Calculated properties

Formula  Symmetry  Method  Result
Bi1 Eu3 Na3 Sb2  P-62m, #189  PBEsol  unit cell volume (9 atoms) 265.5 Å³; volume per atom 29.50 Å³
C49 zirconium disilicide  -  r2SCAN  unit cell volume (Z = 4) 201.0 Å³; volume per atom 16.75 Å³
Ca2 Ir3 Si1  R-3m, #166  PBEsol  unit cell volume (hexagonal axes, Z = 3) 303.8 Å³
Li1 O4 Sc1 Ti1  Pmc21, #26  r2SCAN  unit cell volume (Z = 2) 150.1 Å³; volume per atom 10.72 Å³